Calculated properties

Cu$_4$HfY$_2$Ge$_4$ [#71]; DFT-r2SCAN; optical dielectric constant (real part, 633 nm) 8.1; ε″(633 nm) 17
Tb$_2$C$_2$Te [#15]; Boltzmann equation in r²SCAN (remark: without scattering by electrons; metallic, and in good metals electrons carry most of the heat; the lattice part leaves out scattering by electrons, so may be too high); ratio of maximum to minimum directional lattice thermal conductivity at 300 K from the Boltzmann transport equation with the r2SCAN functional 1.56; smallest principal value of the lattice thermal conductivity tensor at 300 K from the Boltzmann transport equation with r²SCAN 1.87 W/m-K; isotropic average of the lattice thermal conductivity tensor at 300 K (Boltzmann transport, r2SCAN meta-GGA) 2.33 W/m-K; direction-averaged κ$_L$ (r2SCAN, 300 K, 20 nm grains) 1.38 W/m-K